Computed values

r2SCAN+U run on thallium chromium oxide (Tl4Cr8O25) [P1] finished: net magnetization = 0.00 μB/atom
VASP (PBEsol) run on germanium containing 10^18.8 gallium atoms per cm³ as grown in a 10^−2.5 bar hydrogen ambient at 900 °C (remark: in holes, at the solubility limit) finished: base-10 logarithm of the doping limit per cm³ = 20.96
r²SCAN run on Mo5GaGe2 [I4/mcm] finished: net magnetization = 0.00 μB/atom
DD-RSH-CAM with spin-orbit coupling run on potassium mercury selenide (K2Hg3Se4) [Ibam] finished: calculated lowest direct band-to-band transition energy minus band gap in DD-RSH-CAM = 0.13 eV
GGA-PBE run on EuBiO2I [Cmcm] finished: ρ_calc = 7.44 g cm⁻³, energy relative to the most stable decomposition products = 30 meV atom⁻¹, cohesive energy per atom = 4.21 eV/atom, density of states at the Fermi level = 0.45 per eV per atom
r²SCAN run on Ti6BP2 [P-62m] finished: net magnetization = 0.00 μB/atom
r2SCAN+U+rVV10 run on monoclinic MoO2 [P21/c], no spin finished: calculated energy band gap = 0.00 eV
r²SCAN run on antiperovskite SrPt3P finished: net magnetization = 0.00 μB/atom
PET-OMAD-S (machine-learned potential) run on intermetallic Ti2TaAl5 [P4/mmm] finished: G_Hill = 74.01 GPa, polycrystalline Young's modulus (Hill) = 182.0 GPa, elastic constant C11 = 179.6 GPa, elastic constant C12 = 89.76 GPa, elastic constant C13 = 69.85 GPa, elastic constant C33 = 192.3 GPa
GGA-PBE run on Al5C3N [P63/mmc] finished: calculated Eg^dir = 2.13 eV
r2SCAN+U run on radium tungsten molybdenum oxide (Ra2WMoO6) [R-3m] finished: ρ_calc = 9.64 g cm⁻³, energy relative to the most stable decomposition products = 19 meV atom⁻¹
DFT-LDA run on tungsten titanium nitride (WTiN) [R3m] finished: volume per atom = 11.7 Å^3/atom